wurtzite beryllium oxide [P63mc], Va_O-Va_O associate by HSE -> metastable transition level above valence band (+3/+2) 2.77 eV, metastable transition level below conduction band (+3/+2) 6.81 eV, metastable transition level above valence band (-2/-3) 8.86 eV, metastable transition level below conduction band (-2/-3) 0.72 eV
PbSi7C8 [P-4m2] by r2SCAN+rVV10 -> mean electron effective mass 0.33 m_e
ordered In0.8Ga0.2As0.6Sb0.4 [Imm2], +2.25% (010) biaxial strain by r²SCAN -> lattice constant a 4.063 Å, lattice constant b 5.764 Å, lattice constant c 21.45 Å, density 6.593 g/cm³, mean distance to the nearest neighbour 2.816 Å, shortest distance from As to its first shell of neighbours 2.676 Å
K-phase YSiO2N [C2/c], N_O, 8f site at (0.16, 0.48, 0.7) by HSE (remark: By its imaginary polar vibration the perfect crystal would distort at 0 K, and these numbers are for the undistorted form) -> transition level above valence band (+1/0) 1.04 eV, transition level below conduction band (+1/0) 4.73 eV, transition level above valence band (0/-1) 1.37 eV, transition level below conduction band (0/-1) 4.40 eV
Na2LiInBr4 [Cmcm] by r2SCAN + spin-orbit coupling -> valence spin splitting 0.00 meV, valence spin splitting coefficient α 0.00 eV Å, conduction spin splitting 0.00 meV, conduction spin splitting coefficient α 0.00 eV Å
spinel cobalt manganite by HSE -> net magnetic moment 0.00 μB/atom; vs observed: CoMn2O4 (spinel): saturation moment per atom = 0.014 μB (4 K)
RhFe2Sr3O9 [P-3m1] by r2SCAN+U -> electron density of states mass 3.8 m_e, effective density of conduction states at 300 K 1.8e+20 per cm³, distance to the next conduction band of its spin 0.11 eV, hole mass 1.6 m_e, hole density of states mass 4.1 m_e, effective density of valence states at 300 K 2.1e+20 per cm³
indium monosulfide [Pnnm], electrons as charge carriers by r2SCAN + spin-orbit coupling -> Seebeck coefficient at 300 K (doping 1e+18 per cm³) -441 μV/K, Seebeck coefficient at 300 K (doping 1e+19 per cm³) -248 μV/K, Seebeck coefficient at 300 K (doping 1e+20 per cm³) -91 μV/K
NbTi2Hf3N6 [C2/m] by r²SCAN -> net magnetic moment 0.00 μB/atom
alpha-SnSe [Pnma], -1.5% uniaxial strain along [001] by rev-vdW-DF2 -> hole mass (harmonic mean over directions) 0.253 m_e, energy relative to the unstrained cell 0.510 meV/atom, uniaxial stress, positive in tension -0.385 GPa; vs observed: unstrained SnSe (orthorhombic, distorted NaCl, Pnma): hole mass = 0.15 m_e
WSr2N3 [P-1], hole transport by HSE06 + spin-orbit coupling -> Seebeck coefficient at 600 K (doping 1e+18 per cm³) 763 μV/K, Seebeck coefficient at 600 K (doping 1e+19 per cm³) 564 μV/K, Seebeck coefficient at 600 K (doping 1e+20 per cm³) 366 μV/K, Seebeck coefficient at 600 K (doping 1e+21 per cm³) 164 μV/K
SnCo2LaSi [I4mm] by HSE -> lowest optical phonon at the zone centre (negative if imaginary) 132.0 cm⁻¹
SbSeCl [P3m1] by evGW0@r2SCAN -> calculated band gap 1.62 eV
natrotantite (Ta4Na2O11), Va_O, 36f site at (0.03, 0.28, 0.53) by r2SCAN with HSE06 band edges (remark: further charges may be stable) -> emission width at 300 K (hole capture at charge +1) 0.66 eV
MnInZrF7 [Cmcm] by r2SCAN+U -> shear modulus 23.8 GPa, Young's modulus 63.9 GPa, Poisson ratio 0.34, density 4.32 g/cm³, hydrostatic bulk modulus 67.0 GPa, universal anisotropy index 2.6
V2CoF9 [C2] by r2SCAN+U -> formation energy -2.88 eV/atom
GaBiTeO6(11-20) [P312], 7.8 Å thick layer by r²SCAN -> surface ionization energy 7.31 eV
Sr6CdHf(BO3)6 [R-3] by HSE -> net magnetic moment 0.00 μB/atom
HfTa2C3 [Immm] by r²SCAN -> formation energy -0.85 eV/atom
MgHgS2 [P-4m2], (112) surface, ending in MgHgS2 over MgHgS2, from the bulk band edges by HSE -> surface ionization energy 6.62 eV
PbSiF6 [R-3m] by r2SCAN shifted to the HSE06 gap + spin-orbit coupling -> refractive index at long wavelengths 1.62, electronic permittivity 2.64, refractive index at 589 nm 1.64, birefringence at long wavelengths 0.036, birefringence at 589 nm 0.038, Abbe number 54
Cr2FeIr6 [Fmmm] by r²SCAN -> field gradient Vzz (Cr) -2.01 ×10²¹ V/m², field gradient's asymmetry (Cr) 0.02, quadrupole coupling size (Cr) 7.29 MHz, highest NQR line (Cr) 3.65 MHz, field gradient Vzz (Fe) -1.60 ×10²¹ V/m²
La2Au4ZnGe3 [P-4m2] by r²SCAN -> colour CIELAB (L*) 77, colour CIELAB (a*) 0.00, colour CIELAB (b*) 0.00, colour CIELAB (C*) 1
ordered ZnSnAs1.5P0.5 [C2] by r2SCAN+rVV10 and r2SCAN -> elastic constant (C46) 0.0 GPa